Simulation summary

Q: What does r²SCAN give for Fe3Ni12Rh (space group No. 123)?
A: The magnetic moment is 19.40 μB/formula unit.

Task: estimate the r²SCAN result for Ni7Si (space group No. 225).
Answer: magnetic moment 3.71 μB/formula unit

Task: estimate the optB86b-vdW result for MnBi2 (space group Pnnm) (remark: not the ground state).
Answer: magnetic moment 2.67 μB/formula unit

Q: What does vdW-DF give for MnFeZn4 (space group No. 123)?
A: The magnetic moment is 5.36 μB/formula unit.

Q: What does r²SCAN give for Zn2GeS4 (space group No. 121)?
A: The magnetic moment is 0.00 μB/formula unit.

Task: estimate the GGA-PBEsol result for Lu2Cu5Zn2S8 (space group No. 6).
Answer: magnetic moment 0.00 μB/formula unit

Task: estimate the r²SCAN result for W5Ir2B14 (space group No. 63).
Answer: magnetic moment 0.00 μB/formula unit

Task: estimate the r²SCAN+rVV10 result for HfSnGeS4 (space group No. 62).
Answer: magnetic moment 0.00 μB/formula unit

Task: estimate the GGA-PBEsol result for MnRh2WO8 (space group No. 10) (remark: doubtful: it relaxed to a cell whose proportions differ from the given one's by over 8%; another spin order may be lower).
Answer: magnetic moment 2.56 μB/formula unit

Q: What does r²SCAN give for W4P (space group No. 115)?
A: The magnetic moment is 0.00 μB/formula unit.

Q: What does r²SCAN+D4 give for S8I (space group No. 2)?
A: The magnetic moment is 0.00 μB/formula unit.

Task: estimate the r²SCAN result for ilmenite FeTiO3 (space group R-3).
Answer: magnetic moment 4.0 μB/formula unit

Q: What does r²SCAN give for Sc4AsSe3 (space group Pm-3m)?
A: The magnetic moment is 0.00 μB/formula unit.

Q: What does r²SCAN give for Sc3Ag3MnSe8 (space group No. 166) (remark: other calculations of this phase find no net moment)?
A: The magnetic moment is 3.09 μB/formula unit.

Q: What does TPSS give for Co4NiAl5 (space group No. 83) (remark: another spin order may be lower)?
A: The magnetic moment is 1.46 μB/formula unit.

Q: What does r²SCAN give for In2Sn2O7 (space group No. 227)?
A: The magnetic moment is 0.00 μB/formula unit.